{"compound": "trigonal SnLa2Cl2", "space_group": "P-3m1", "system": "119Sn Mössbauer parameters", "method": "r²SCAN+rVV10", "Sn Mössbauer shift δ (w.r.t. CaSnO3 or SnO2) [mm/s]": 1.90, "quadrupole splitting (QS) at the Sn site [mm/s]": 0.11, "zz component of the Sn electric-field-gradient tensor in its principal axis system [×10²¹ V/m²]": -1.37, "EFG asymmetry (Sn)": 0.00}
{"compound": "orthorhombic SnV3C", "space_group": "Cmcm", "system": "119Sn Mössbauer parameters", "method": "r2SCAN", "Sn Mössbauer shift δ (w.r.t. CaSnO3 or SnO2) [mm/s]": 1.70, "quadrupole splitting (QS) at the Sn site [mm/s]": -1.53, "zz component of the Sn electric-field-gradient tensor in its principal axis system [×10²¹ V/m²]": 18.1, "EFG asymmetry (Sn)": 0.33}
{"compound": "trigonal SnTi2O6", "space_group": "P-31m", "system": "119Sn Mössbauer parameters", "method": "r2SCAN", "Sn Mössbauer shift δ (w.r.t. CaSnO3 or SnO2) [mm/s]": 0.04, "quadrupole splitting (QS) at the Sn site [mm/s]": 0.06, "zz component of the Sn electric-field-gradient tensor in its principal axis system [×10²¹ V/m²]": -0.77, "EFG asymmetry (Sn)": 0.00}
{"compound": "La12Ga5Sn", "space_group": "Immm", "system": "119Sn Mössbauer spectrum", "method": "r2SCAN", "Sn Mössbauer shift δ (w.r.t. CaSnO3 or SnO2) [mm/s]": 1.83, "quadrupole splitting (QS) at the Sn site [mm/s]": -0.77, "zz component of the Sn electric-field-gradient tensor in its principal axis system [×10²¹ V/m²]": 9.25, "EFG asymmetry (Sn)": 0.19}